DFT results

* SnGe12Si3 [P3m1]: GGA-PBEsol lowest Γ-point phonon frequency excluding acoustic modes (imaginary reported as negative) 31.41 cm⁻¹
* L12-ordered Pt₃Co, strained +3.6% in shear between [110] and [001]: r²SCAN lowest Γ-point phonon frequency excluding acoustic modes (imaginary reported as negative) 109.0 cm⁻¹